## Y3NTe3 (P21/c), holes
r2SCAN+SOC results
highest power factor over relaxation time (300 K): 2.7 ×10¹⁰ W/(m K² s)
highest power factor over relaxation time (600 K): 7.1 ×10¹⁰ W/(m K² s)
highest power factor over relaxation time (900 K): 12 ×10¹⁰ W/(m K² s)